When TlC$_{3}$H$_{2}$Se [P$\bar{1}$] is calculated with r2SCAN + spin-orbit coupling, the electrical conductivity per relaxation time σ/τ of the undoped material at 900 K is 0.0011 ×10¹⁸ per Ω m s. We ran r2SCAN on Nb$_{4}$MoRu [P4/mmm] and found that its Nb 4d partial density of states at the Fermi level per eV per Nb atom is 0.41, its Mo 4d partial density of states at the Fermi level per eV per Mo atom is 0.32 and its Ru 4d partial density of states at the Fermi level per eV per Ru atom is 0.43.